We ran hybrid DFT (HSE06) on a Br-on-F substitution (3-fold site) in Cd2KF5 (#71) (sublattice concentration 1/20) and found that its substitution energy E_sub is 2.80 eV.

When a S-on-O substitution (site 1 of 4) in GaLa3O6 (#36) (sublattice concentration 1/24) is calculated with DFT (PBEsol), the substitution energy E_sub is 2.80 eV.

We ran DFT-LDA on a P-on-O substitution in hexagonal ZrO (sublattice concentration 1/18) (remark: doubtful: it includes the strain energy of another functional's geometry) and found that its substitution energy E_sub is 5.73 eV.

We ran DFT (PBEsol) on a Ga-on-Mg substitution in chalcopyrite MgSiAs2 (sublattice concentration 1/16) (remark: doubtful) and found that its substitution energy E_sub is 1.41 eV.

When an Ag-on-Ni substitution in Al4CuNi2Co (#166) (sublattice concentration 1/8) is calculated with DFT (PBEsol), the substitution energy E_sub is 1.72 eV.

When a Co-on-Ga substitution in Sr3Ga3Ge2NbO14 (#150) (sublattice concentration 1/6) is calculated with hybrid DFT (HSE06) (remark: doubtful: two programs disagree under PBEsol), the substitution energy E_sub is 1.84 eV.

When a Pb-on-In substitution (site 1 of 2) in AlGaInSb3 (#156) (sublattice concentration 1/6) is calculated with optB88-vdW (remark: doubtful: it includes the strain energy of another functional's geometry), the substitution energy E_sub is 0.80 eV.

When a Ga-on-Pb substitution (site 5 of 5) in Sn2Pb5Se2Te5 (#8) (sublattice concentration 1/15) is calculated with r²SCAN+SOC (remark: doubtful: it includes the strain energy of another functional's geometry), the substitution energy E_sub is 0.78 eV.

We ran SCAN+rVV10 on a Cl-on-Se substitution (site 4 of 4) in W3TaS4Se4 (#8) (sublattice concentration 1/8) (remark: doubtful: it includes the strain energy of another functional's geometry) and found that its substitution energy E_sub is -1.05 eV.

We ran DFT (r2SCAN) on Ti substituting for Hf (next to 9 Au and 1 Pd) in Hf2PdAu3 (P4mm) (1 in 8) and found that its substitution energy E_sub is 0.47 eV.

When Cd substituting for Au in Zr2AuAg (I4/mmm) (1 in 8) is calculated with MACE-MPA-0 (machine-learned potential), the substitution energy E_sub is 0.86 eV.

We ran DFT (PBEsol) on a S-on-O substitution (site 4 of 4) in InLa3O6 (#36) (sublattice concentration 1/24) and found that its substitution energy E_sub is 2.50 eV.

When a W-on-Bi substitution in Bi2InCu2Se2O4 (#139) (sublattice concentration 1/8) is calculated with hybrid DFT (HSE06) (remark: doubtful: it includes the strain energy of another functional's geometry), the substitution energy E_sub is -1.16 eV.

When As substituting for Se in Mg3CdSe4 (P-43m) (1 in 16) is calculated with MACE-MPA-0 (machine-learned potential), the substitution energy E_sub is 1.83 eV.

We ran hybrid DFT (HSE06) on a S-on-Te substitution (site 1 of 3) in Zn3HgTe4 (#31) (sublattice concentration 1/16) (remark: doubtful: it includes the strain energy of another functional's geometry) and found that its substitution energy E_sub is -0.19 eV.

When a Si-on-Ga substitution in GaIn3NAs3 (#1) (sublattice concentration 1/4) is calculated with r²SCAN-L (remark: doubtful: it includes the strain energy of another functional's geometry), the substitution energy E_sub is 0.39 eV.

We ran MACE-MPA-0 (machine-learned potential) on a Tl-on-In substitution (site 2 of 2) in In2YCsCl6 (#146) (sublattice concentration 1/6) and found that its substitution energy E_sub is -0.44 eV.

When a Zn-on-Si substitution (next to 1 Ir, 1 Si and 7 Y) in IrY2Si2 (#12) (sublattice concentration 1/12) is calculated with PET-OMat-S (machine-learned potential), the substitution energy E_sub is 1.29 eV.

When a Zn-on-In substitution in In4PAs2Sb (#121) (sublattice concentration 1/16) is calculated with MACE-MPA-0+D3(BJ) (machine-learned potential), the substitution energy E_sub is 0.02 eV.

We ran BLYP on a Cu-on-Si substitution in pyrite-type SiN2 (sublattice concentration 1/8) (remark: doubtful: it includes the strain energy of another functional's geometry) and found that its substitution energy E_sub is 5.06 eV.

We ran DFT (r2SCAN) on an As-on-Se substitution in In5AgS4Se4 (#111) (sublattice concentration 1/8) and found that its substitution energy E_sub is 1.52 eV.

We ran r²SCAN+D3(BJ)-ATM on an Ag-on-K substitution (10-fold site) in PdK3H5 (#127) (sublattice concentration 1/12) and found that its substitution energy E_sub is 1.49 eV.

We ran r²SCAN+D3(BJ)-ATM on a Hf-on-Sc substitution in ZrCuScSe4 (#74) (sublattice concentration 1/4) and found that its substitution energy E_sub is 0.92 eV.

When a Si-on-As substitution in BaSbAs (#156) (sublattice concentration 1/9) is calculated with hybrid DFT (HSE06) (remark: doubtful: it includes the strain energy of another functional's geometry), the substitution energy E_sub is 1.00 eV.

We ran DFT (PBEsol) on a Ti-on-Nb substitution (11-fold site) in Nb5Si3 (#69) (sublattice concentration 1/20) and found that its substitution energy E_sub is -0.27 eV.

When a Hg-on-Zn substitution in ZnRh2Ta (#139) (sublattice concentration 1/8) is calculated with hybrid DFT (HSE06) (remark: doubtful: it includes the strain energy of another functional's geometry), the substitution energy E_sub is 1.33 eV.

When Pb substituting for Ta in Ti3Ta2C4 (C2/m) (1 in 6) is calculated with hybrid DFT (HSE06) (remark: doubtful: it includes the strain energy of another functional's geometry), the substitution energy E_sub is 5.63 eV.

When a N-on-S substitution (next to 3 Ge) in SnGe6S3Te4 (#8) (sublattice concentration 1/6) is calculated with vdW-DF2 (remark: doubtful: it includes the strain energy of another functional's geometry), the substitution energy E_sub is 2.09 eV.

We ran SevenNet-l3i5 (machine-learned potential) on a S-on-O substitution in inverse perovskite Sr3GeO (#62) (sublattice concentration 1/8) and found that its substitution energy E_sub is 2.13 eV.

When a Lu-on-Ca substitution in TiCaF6 (#12) (sublattice concentration 1/4) is calculated with MACE-MPA-0 (machine-learned potential), the substitution energy E_sub is -1.65 eV.

We ran hybrid DFT (HSE06) on Sb substituting for Te (next to 1 Be and 3 Zn) in Be2HgZnTe4 (P3m1) (1 in 16) (remark: doubtful: it includes the strain energy of another functional's geometry) and found that its substitution energy E_sub is 1.56 eV.

We ran PET-OMat-S (machine-learned potential) on a La-on-Nb substitution in 2H-NbS2 (sublattice concentration 1/8) (remark: doubtful: it includes the strain energy of another functional's geometry) and found that its substitution energy E_sub is 0.92 eV.